First-principles data

| formula | symmetry | system | method | remark | result |
|---|---|---|---|---|---|
| 1T-MnSe2 | - | +1.5% equibiaxial strain in (0001) | PBEsol+DMFT | - | long-time d-shell moment in the paramagnet (maximum over sites) 3.167 μB; instantaneous d-shell moment (maximum over sites) 3.401 μB |
| Ca3Ag3As2Sb (10-10) | P-62m | 6.2 Å thick | DFT-LDA | doubtful: it includes the strain energy of another functional's geometry | surface formation energy 1.11 J m-2 |
| TiSeHBr | R3m | lattice fixed to that of HfSeHBr | r2SCAN+D3(BJ) | - | average distance from each atom to its closest neighbor 2.360 Å; mean Ti-site bond distance (CN = 3) 2.051 Å |
| AgZn3InS5 | P1 | - | r2SCAN meta-GGA | - | bulk modulus 70 GPa |